{"compound": "Cu2Fe3V(PO4)6", "space_group": "P1", "method": "r2SCAN+U", "density-of-states mass of conduction electrons [m_e]": 6.6, "effective density of states for electrons at T = 300 K [cm^-3]": 4.2e+20, "ΔE to next CB (same spin) [eV]": 0.28, "E_CBM(opposite spin) − E_CBM [eV]": 0.33, "hole effective mass mp* [m_e]": 12, "hole DOS effective mass [m_e]": 5.5}
{"compound": "GdPuO4", "space_group": "I41/amd", "method": "r2SCAN", "density-of-states mass of conduction electrons [m_e]": 2.1, "effective density of states for electrons at T = 300 K [cm^-3]": 7.8e+19, "ΔE to next CB (same spin) [eV]": 0.08, "E_CBM(opposite spin) − E_CBM [eV]": 1.35, "hole effective mass mp* [m_e]": 1.3, "hole DOS effective mass [m_e]": 0.81}
{"compound": "CsLi2TlBr6", "space_group": "P1", "method": "r2SCAN+rVV10", "density-of-states mass of conduction electrons [m_e]": 0.97, "effective density of states for electrons at T = 300 K [cm^-3]": 2.4e+19, "splitting between the lowest and second-lowest conduction bands [eV]": 3.68, "hole effective mass mp* [m_e]": 3.1, "hole DOS effective mass [m_e]": 5.0, "valence-band effective DOS at 300 K [cm^-3]": 2.8e+20}
{"compound": "terbium copper tin sulfide Tb3CuSnS7", "space_group": "P63", "method": "r2SCAN", "density-of-states mass of conduction electrons [m_e]": 1.5, "effective density of states for electrons at T = 300 K [cm^-3]": 4.6e+19, "splitting between the lowest and second-lowest conduction bands [eV]": 0.30, "hole effective mass mp* [m_e]": 1.3, "hole DOS effective mass [m_e]": 1.9, "valence-band effective DOS at 300 K [cm^-3]": 6.6e+19}
{"compound": "barium gallium tantalum oxide Ba2GaTaO6", "space_group": "Fm-3m", "method": "r2SCAN", "density-of-states mass of conduction electrons [m_e]": 6.3, "effective density of states for electrons at T = 300 K [cm^-3]": 3.9e+20, "splitting between the lowest and second-lowest conduction bands [eV]": 0.00, "hole effective mass mp* [m_e]": 2.0, "hole DOS effective mass [m_e]": 6.9, "valence-band effective DOS at 300 K [cm^-3]": 4.5e+20}
{"compound": "potassium samarium holmium telluride K3Sm2HoTe6", "space_group": "C2/m", "method": "r2SCAN+rVV10", "density-of-states mass of conduction electrons [m_e]": 1.3, "effective density of states for electrons at T = 300 K [cm^-3]": 3.9e+19, "splitting between the lowest and second-lowest conduction bands [eV]": 0.23, "hole effective mass mp* [m_e]": 0.52, "hole DOS effective mass [m_e]": 0.99, "valence-band effective DOS at 300 K [cm^-3]": 2.5e+19}
{"compound": "Rb3SmEr2S6", "space_group": "C2/m", "method": "r2SCAN+rVV10", "density-of-states mass of conduction electrons [m_e]": 1.3, "effective density of states for electrons at T = 300 K [cm^-3]": 3.8e+19, "splitting between the lowest and second-lowest conduction bands [eV]": 0.48, "hole effective mass mp* [m_e]": 0.90, "hole DOS effective mass [m_e]": 1.7, "valence-band effective DOS at 300 K [cm^-3]": 5.8e+19}
{"compound": "polonium(IV) oxide", "space_group": "Fm-3m", "method": "r2SCAN", "density-of-states mass of conduction electrons [m_e]": 1.2, "effective density of states for electrons at T = 300 K [cm^-3]": 3.3e+19, "splitting between the lowest and second-lowest conduction bands [eV]": 2.84, "hole effective mass mp* [m_e]": 1.1, "hole DOS effective mass [m_e]": 2.8, "valence-band effective DOS at 300 K [cm^-3]": 1.2e+20}